Simulation summary

Mg4SSe3 (space group #38) by HSE06 -> volume of the unit cell 404.8 Å³, number of formula units Z 2, volume per atom 25.30 Å³
CoNiCu3 (space group #8) by r2SCAN -> unit cell volume (Z = 2) 111.2 Å³
TcCd7As16 (space group #23) by r²SCAN+rVV10 -> unit cell volume (Z = 2) 1174 Å³
Ti2Ru3BiSb (space group Cm) by PET-OMAD-S+D3(BJ) (machine-learned potential) -> volume of the unit cell 230.1 Å³, number of atoms in the cell 14
Sn2(PO4)F (space group #14) by r²SCAN+rVV10 -> volume of the unit cell (Z = 4) 505.9 Å³
cubic perovskite barium metatitanate by PBE -> cell volume V (Z = 1) 64.98 Å³
MgNi2H3 (space group Cmce) by r2SCAN -> cell volume V (24 atoms) 181.4 Å³
NaAgGeF6 (space group #163) by r2SCAN -> unit cell volume 252.0 Å³, number of formula units Z 2
disodium acetylide (space group #205) by r2SCAN -> volume of the conventional unit cell (16 atoms) 285.3 Å³
NbZn2Tl (space group #123) by PBEsol -> volume of the conventional unit cell (Z = 1) 67.16 Å³
K2NaLiSe2 (space group #115) by PET-MAD-S 1.6 (machine-learned potential) -> volume of the unit cell 160.6 Å³, number of formula units Z 1
MgHf2Nb (space group Pmm2) by PBE -> unit cell volume 84.20 Å³, number of atoms in the cell 4
ordered Hg0.75Zn0.25Se (space group #121) by LDA -> unit cell volume (16 atoms) 421.8 Å³
silicon monophosphide (space group #166) by SevenNet-l3i5+D3(BJ) (machine-learned potential) -> conventional cell volume (hexagonal axes, Z = 6) 240.0 Å³
Nb2MoAlC2 (space group #186) by rev-vdW-DF2 -> cell volume V 156.0 Å³, number of atoms in the cell 12, volume per atom 13.00 Å³
Y10Rh3Pd27 (space group #87) by r2SCAN -> unit cell volume 2734 Å³, number of atoms in the cell 160
Cu2HfO3 (space group #59) by r²SCAN+U+rVV10 -> unit-cell volume (Z = 2) 140.4 Å³, volume per atom 11.70 Å³
TaSTe (space group R3m) by PBE+D3(BJ) -> cell volume V (hexagonal axes) 196.8 Å³, number of atoms in the cell 9
TiNbRu4RhAl3 (space group #38) by PBEsol -> unit cell volume 278.5 Å³, number of atoms in the cell 20
RbHgSe (space group #63) by MACE-MPA-0 (machine-learned potential) -> cell volume (Z = 4) 444.1 Å³
AlTeI (space group #14) by r2SCAN -> volume of the unit cell (Z = 4) 455.3 Å³
Mg2ZnBeTe4 (space group #82) by HSE06 -> unit-cell volume 470.2 Å³, number of formula units Z 2
SbB3N4 (space group #8) by PBEsol -> volume of the unit cell (16 atoms) 156.1 Å³
Sr2AuO4 (space group I4/mmm) by r2SCAN -> unit cell volume (14 atoms) 207.2 Å³